Computed values

orthorhombic Ru2SmB2 (Fddd, orthorhombic) by r²SCAN → superconducting temperature at other mu star without 4f moments (0.10) 0.41 K, superconducting temperature at other mu star without 4f moments (0.16) 0.00 K
tetragonal SnMgDy (I4/mmm, tetragonal) by r²SCAN → superconducting temperature at other mu star without 4f moments (0.10) 0.00 K, superconducting temperature at other mu star without 4f moments (0.16) 0.00 K
SmRhZn (Pnma) by r²SCAN → superconducting temperature at other mu star without 4f moments (0.10) 0.48 K, superconducting temperature at other mu star without 4f moments (0.16) 0.00 K